LiCuGa2Se4 (I-4), -0.75% strain applied along the [110] axis; HSE06; calculated VBM–CBM gap: 2.1 eV
Mg8B5N10I (Imma), I on N's site, site 16j at 0.14 0.12 0.1; r2SCAN with HSE06 band edges (remark: further charges may be stable); (2+/0) level relative to the valence band maximum: 1.09 eV; (2+/0) level's depth below the conduction band minimum: 2.84 eV
NiPdO3 (C2/c); r2SCAN+U; electron DOS effective mass: 4.2 m_e; NC (300 K): 2.1e+20 per cm³; energy of the next same-spin conduction band above the lowest conduction band: 0.04 eV; mh*: 5.0 m_e; hole density-of-states effective mass: 6.0 m_e; Nv at 300 K: 3.7e+20 per cm³
Ca5Ag4 (P2_1/c); r²SCAN; occupation n_4d per Ag atom: 9.9; centre of gravity of the occupied Ag 4d states with respect to the Fermi energy: -5.09 eV
CaTi2O4-type magnesium chromite; r2SCAN+U shifted to the HSE06 gap; absorption threshold for vertical transitions at α = 1 μm⁻¹: 4.53 eV; calculated optical absorption onset relative to Eg: 0.11 eV; absorption threshold for vertical transitions at α = 10 μm⁻¹: 4.97 eV; absorption coefficient at 589 nm from direct transitions: 0.00 per μm; limiting efficiency of a 0.5-micrometre-thick solar cell based on the direct absorption spectrum: 0.0 %
K2BaCr2O8 (R-3m); r2SCAN+SOC; r²SCAN bandgap including SOC: 3.23 eV
Sr2Co2O5 (P4/mmm); PBEsol (remark: doubtful); formation enthalpy: -1.9 eV/atom
ordered CaPt2Ge1.5Si0.5 (P-4m2), (1 0 0) face, terminated by CaPt2GeSi over CaPt2Ge2 and, on the other side, terminated by CaPt2Ge2 over CaPt2GeSi; r²SCAN; average surface formation energy: 0.98 J m⁻²; average of the principal surface stresses (mean of both faces, tension positive): 1.6 N/m
BaPt2SnSb (P2_1/m); r²SCAN; free-carrier plasma energy without interband screening: 3.83 eV; lowest bare plasma energy over all polarisations: 2.11 eV; lowest plasmon energy: 12.08 eV; quasi-static Q_LSPR (−ε1/ε2) at 633 nm: 0.52; solar absorptance αs (opaque): 42 %; T_vis of a 10 nm film: 36 %
MnO(SO4) (P-1); r2SCAN+U; electron effective mass me* along the c direction: 0.34 m_e; me* at 15° from the (100) plane normal: 25 m_e
HgScF5 (Immm); r2SCAN+rVV10 shifted to the HSE06 gap; static index of refraction (electronic only): 1.54; electronic part of the relative permittivity (εel): 2.37; refractive index at 589 nm: 1.55; long-wavelength Δn: 0.045; birefringence value (Δn) at λ = 589 nm: 0.048; Abbe no.: 54
MgAu (Pm-3m), ISPIN = 1; r²SCAN; calculated VBM–CBM gap: 0.0 eV